Simulation summary

orthorhombic Y₃O₄Cl (Cmcm) / DFT-r2SCAN / B/G ratio: 3.49 / longitudinal speed of sound: 5.86 km s⁻¹ / transverse sound velocity: 2.67 km s⁻¹ / mean sound velocity v_m: 3.01 km s⁻¹ / Debye temperature θ_D: 349 K / κ_min: 0.94 W m-1 K-1
Y2RuPt (P4/mmm) / DFT-r2SCAN (remark: metallic, and in good metals electrons carry most of the heat) / B/G ratio: 2.31 / longitudinal speed of sound: 4.46 km s⁻¹ / transverse sound velocity: 2.33 km s⁻¹ / mean sound velocity v_m: 2.61 km s⁻¹ / Debye temperature θ_D: 285 K / κ_min: 0.68 W m-1 K-1
orthorhombic Al₃Zn₁₃ (Amm2) / DFT-r2SCAN (remark: metallic, and in good metals electrons carry most of the heat) / B/G ratio: 6.80 / longitudinal speed of sound: 3.90 km s⁻¹ / transverse sound velocity: 1.37 km s⁻¹ / mean sound velocity v_m: 1.56 km s⁻¹ / Debye temperature θ_D: 189 K / κ_min: 0.61 W m-1 K-1
tetragonal Ni₉Fe₂Ta (P4/mmm) / DFT-r2SCAN (remark: metallic, and in good metals electrons carry most of the heat) / B/G ratio: 2.03 / longitudinal speed of sound: 6.02 km s⁻¹ / transverse sound velocity: 3.28 km s⁻¹ / mean sound velocity v_m: 3.66 km s⁻¹ / Debye temperature θ_D: 486 K / κ_min: 1.4 W m-1 K-1
monoclinic Ir₅Fe (Cm) / DFT-r2SCAN (remark: metallic, and in good metals electrons carry most of the heat) / B/G ratio: 2.23 / longitudinal speed of sound: 5.11 km s⁻¹ / transverse sound velocity: 2.70 km s⁻¹ / mean sound velocity v_m: 3.02 km s⁻¹ / Debye temperature θ_D: 374 K / κ_min: 1.0 W m-1 K-1
monoclinic MoCu₃La₄O₁₂ (P2₁/m) / DFT-r2SCAN / B/G ratio: 2.61 / longitudinal speed of sound: 5.53 km s⁻¹ / transverse sound velocity: 2.78 km s⁻¹ / mean sound velocity v_m: 3.12 km s⁻¹ / Debye temperature θ_D: 378 K / κ_min: 1.0 W m-1 K-1
tetragonal Ir₄Ni₂Hf₂B (I4/mmm) / DFT-r2SCAN (remark: metallic, and in good metals electrons carry most of the heat) / B/G ratio: 2.35 / longitudinal speed of sound: 4.93 km s⁻¹ / transverse sound velocity: 2.57 km s⁻¹ / mean sound velocity v_m: 2.88 km s⁻¹ / Debye temperature θ_D: 358 K / κ_min: 0.98 W m-1 K-1
cubic Al₂Ir₆B (Fm3̄m) / DFT-r2SCAN (remark: metallic, and in good metals electrons carry most of the heat) / B/G ratio: 2.13 / longitudinal speed of sound: 5.35 km s⁻¹ / transverse sound velocity: 2.87 km s⁻¹ / mean sound velocity v_m: 3.21 km s⁻¹ / Debye temperature θ_D: 401 K / κ_min: 1.1 W m-1 K-1
Ti4Mn2Ga5 (P2/m) / DFT-r2SCAN (remark: metallic, and in good metals electrons carry most of the heat) / B/G ratio: 2.15 / longitudinal speed of sound: 5.29 km s⁻¹ / transverse sound velocity: 2.83 km s⁻¹ / mean sound velocity v_m: 3.17 km s⁻¹ / Debye temperature θ_D: 377 K / κ_min: 0.98 W m-1 K-1
Hf6In2N (P-3m1) / DFT-r2SCAN (remark: metallic, and in good metals electrons carry most of the heat) / B/G ratio: 2.17 / longitudinal speed of sound: 4.08 km s⁻¹ / transverse sound velocity: 2.18 km s⁻¹ / mean sound velocity v_m: 2.43 km s⁻¹ / Debye temperature θ_D: 269 K / κ_min: 0.65 W m-1 K-1
HfZrSn4 (Amm2) / DFT-r2SCAN (remark: metallic, and in good metals electrons carry most of the heat) / B/G ratio: 1.85 / longitudinal speed of sound: 4.17 km s⁻¹ / transverse sound velocity: 2.34 km s⁻¹ / mean sound velocity v_m: 2.60 km s⁻¹ / Debye temperature θ_D: 273 K / κ_min: 0.61 W m-1 K-1
orthorhombic Au₂CuMn (Pmmn) / DFT-r2SCAN (remark: metallic, and in good metals electrons carry most of the heat) / B/G ratio: 4.05 / longitudinal speed of sound: 3.61 km s⁻¹ / transverse sound velocity: 1.56 km s⁻¹ / mean sound velocity v_m: 1.76 km s⁻¹ / Debye temperature θ_D: 210 K / κ_min: 0.60 W m-1 K-1